Simulation summary

Mo2SiP [P-6m2] was studied in PBEsol, where its calculated band gap equals 0.00 eV.